According to r2SCAN, Ta4Rh5Zn (space group P4/mmm) has a field gradient Vzz (Zn) of 0.04 ×10²¹ V/m², a field gradient's asymmetry (Zn) of 0.00, a quadrupole coupling size (Zn) of 0.125 MHz and a highest NQR line (Zn) of 0.038 MHz.